rutile NiF2 in P42/mnm by B3LYP => spin moment of nickel 1.74 μ_B; vs expt.: ordered moment = 2 μB (tetragonal, for Ni, 23 K)